Computed values

Al$_{4}$Ni$_{2}$CoIr (Pmm2) by PET-OMat-S (machine-learned potential) → volume of the unit cell (Z = 1) 99.70 Å³
Ba2ZrPbO6 (P4/mmm) by PBE → volume of the unit cell (Z = 1) 156.8 Å³
TeSe$_{2}$ (C2) by r2SCAN+D3(BJ) → volume of the unit cell 173.1 Å³, number of atoms in the cell 6, volume per atom 28.86 Å³
InGa$_{3}$PBi$_{3}$ (P3m1) by PBEsol → volume of the unit cell 240.2 Å³, number of atoms in the cell 8
GaIn$_{5}$P$_{5}$Sb (Pmm2) by PET-MAD-S 1.6 (machine-learned potential) → volume of the unit cell 313.1 Å³, number of formula units Z 1, volume per atom 26.09 Å³
tetragonal RbH$_{2}$PO$_{4}$ by r2SCAN+D4 → volume of the unit cell 409.6 Å³, number of formula units Z 4
ordered Ge$_{0.75}$Sn$_{0.25}$ (P-4m2) by PBEsol → volume of the unit cell 102.5 Å³, number of atoms in the cell 4, volume per atom 25.63 Å³
TiZrSe$_{3}$S$_{3}$ (Pm) by LDA → volume of the unit cell 158.5 Å³, number of formula units Z 1
cubic CdS (F-43m) by r2SCAN → volume of the unit cell (Z = 4) 203.1 Å³
Al$_{2}$Ru$_{3}$B$_{2}$ (Cmmm) by HSE06 → volume of the unit cell 153.7 Å³, number of atoms in the cell 14
L12 Pt$_{3}$Zr (Pm-3m) by r2SCAN+rVV10 → volume of the unit cell (4 atoms) 64.36 Å³, volume per atom 16.09 Å³
rock-salt CdO by PBEsol → volume of the unit cell (Z = 4) 103.2 Å³, volume per atom 12.90 Å³
SnCdGe$_{2}$P$_{3}$As (P1) by r2SCAN → volume of the unit cell (8 atoms) 184.0 Å³
ordered Si$_{0.5}$Ge$_{0.5}$ (R-3m) by PET-OMAD-S (machine-learned potential) → volume of the unit cell (hexagonal axes, 12 atoms) 255.1 Å³, volume per atom 21.26 Å³
Ni5PdSn2 (I4/mmm) by PBEsol → volume of the unit cell 208.8 Å³, number of formula units Z 2, volume per atom 13.05 Å³
V$_{2}$Lu$_{3}$Li$_{5}$O$_{10}$ (P-1) by r2SCAN+U+rVV10 → volume of the unit cell (Z = 1) 209.6 Å³
In3ZrF7 (P1) by r2SCAN+rVV10 → volume of the unit cell (11 atoms) 192.7 Å³
AuCsS$_{2}$ (P4/mbm) by r2SCAN → volume of the unit cell (Z = 2) 236.4 Å³
Ta$_{7}$O$_{19}$B (Pm) by HSE06 → volume of the unit cell 364.5 Å³, number of formula units Z 1
ZrS (P4/nmm) by optB88-vdW → volume of the unit cell (Z = 2) 72.49 Å³
Bi$_{2}$Sc$_{6}$SbS$_{3}$ (C2/m) by r2SCAN+D3(BJ)-ATM+SOC → volume of the unit cell 512.6 Å³, number of atoms in the cell 24
NbFeO$_{4}$ (Pmma) by r2SCAN+U → volume of the unit cell 150.1 Å³, number of atoms in the cell 12, volume per atom 12.51 Å³
K3SrScTi3O10 (Pm) by r2SCAN → volume of the unit cell 278.1 Å³, number of atoms in the cell 18, volume per atom 15.45 Å³
KSb5S8 (Pc) by BEEF-vdW → volume of the unit cell (56 atoms) 1629 Å³
Ga$_{3}$InMg$_{4}$Sr$_{2}$N$_{8}$ (P2/m) by r2SCAN → volume of the unit cell 478.8 Å³, number of formula units Z 2
Al$_{5}$NiTi$_{4}$ (P4/mmm) by PBEsol → volume of the unit cell 149.5 Å³, number of formula units Z 1, volume per atom 14.95 Å³
SrYLuF8 (C2/c) by PET-MAD-S 1.6 (machine-learned potential) → volume of the unit cell 568.9 Å³, number of formula units Z 4
VBaNaF$_{6}$ (P312) by LDA → volume of the unit cell 136.0 Å³, number of atoms in the cell 9
Zn$_{5}$S$_{2}$Te$_{3}$ (I-4m2) by HSE06 → volume of the unit cell 502.3 Å³, number of formula units Z 2
Pb$_{2}$HgCl$_{4}$ (C2/m) by vdW-DF2 → volume of the unit cell (Z = 2) 537.4 Å³
SiO$_{2}$ (C2) by PBE+D3(BJ) → volume of the unit cell (Z = 8) 408.6 Å³
ordered Li$_{0.25}$Cs$_{0.75}$Br$_{0.25}$I$_{0.25}$Cl$_{0.5}$ (P4/mmm) by PBEsol → volume of the unit cell 340.9 Å³, number of atoms in the cell 8